{"compound": "B3FeMn", "space_group": "Cmcm, orthorhombic", "method": "r2SCAN, with independent particles", "365 nm k value of the film": 2.22, "index of refraction of the film at 365 nm": 2.53}
{"compound": "CoFe6Ge", "space_group": "R-3m, rhombohedral", "method": "r2SCAN, with independent particles", "365 nm k value of the film": 2.78, "index of refraction of the film at 365 nm": 2.65}